Calculated properties

At the PBEsol+DMFT level, Pd3Al [Pm-3m] shows a γel of 6.184 mJ/(mol K²).

At the DFT (r2SCAN) level, CuInZrSe3 [Cmcm] shows a phonon entropy at 50 K of 49.2 J/(mol K), a phonon entropy at 100 K of 112.8 J/(mol K), a phonon entropy at 200 K of 201.6 J/(mol K), a phonon entropy at 298 K of 258.0 J/(mol K), a phonon entropy at 600 K of 361.2 J/(mol K) and a phonon entropy at 1000 K of 436.8 J/(mol K).

According to PBEsol+DMFT, Ti2AuAgAl2 [P-6m2, hexagonal] has a γel of 17.424 mJ/(mol K²).

At the DFT (r2SCAN) level, defect stannite ZnGa2Se4 [I-42m] shows a phonon entropy at 50 K of 30.8 J/(mol K), a phonon entropy at 100 K of 89.6 J/(mol K), a phonon entropy at 200 K of 184.1 J/(mol K), a phonon entropy at 298 K of 248.5 J/(mol K), a phonon entropy at 600 K of 366.8 J/(mol K) and a phonon entropy at 1000 K of 455.0 J/(mol K).

At the PBEsol+DMFT level, Mo2In2C [P63/mmc, hexagonal] ((0001) plane strained biaxially by +1%) shows a γel of 6.055 mJ/(mol K²).

At the DFT (r2SCAN) level, Zn3Al [P4/mmm, tetragonal] shows an energy above hull (E_hull) of 36 meV per atom, a crystal binding energy relative to isolated atoms of 1.97 eV/atom, a density of states at the Fermi level of 0.31 per eV per atom, a bare linear specific-heat coefficient γb of 2.96 mJ/(mol K²) and a crystal density of 6.24 g/cm³.

At the DFT (r2SCAN) level, Ca4InSi3 [Pmm2, orthorhombic] shows an energy above hull (E_hull) of 32 meV per atom, a crystal binding energy relative to isolated atoms of 3.66 eV/atom, a density of states at the Fermi level of 0.18 per eV per atom, a bare linear specific-heat coefficient γb of 3.44 mJ/(mol K²) and a crystal density of 2.91 g/cm³.

At the PBEsol+DMFT level, Ni2Se3 [R-3, rhombohedral] ((0001) plane strained biaxially by -0.5%) shows a γel of 9.120 mJ/(mol K²).

At the DFT (r2SCAN) level, ZnScCrS4 [Imma, orthorhombic] shows a phonon entropy at 50 K of 11.2 J/(mol K), a phonon entropy at 100 K of 46.9 J/(mol K), a phonon entropy at 200 K of 122.5 J/(mol K), a phonon entropy at 298 K of 181.3 J/(mol K), a phonon entropy at 600 K of 296.1 J/(mol K) and a phonon entropy at 1000 K of 383.6 J/(mol K).

At the r2SCAN, harmonic, at constant volume level, SrSi6N8 [Imm2, orthorhombic] shows a harmonic heat capacity CV at 298 K (r2SCAN) of 216 J/(mol K).

According to DFT (r2SCAN), Rh2Cu [P-3m1, trigonal] has an energy above hull (E_hull) of 48 meV per atom, a crystal binding energy relative to isolated atoms of 4.88 eV/atom, a density of states at the Fermi level of 1.00 per eV per atom, a bare linear specific-heat coefficient γb of 7.05 mJ/(mol K²) and a crystal density of 11.35 g/cm³.

At the PBEsol+DMFT level, VMo2CrN4 [P-6m2, hexagonal] shows a γel of 11.296 mJ/(mol K²).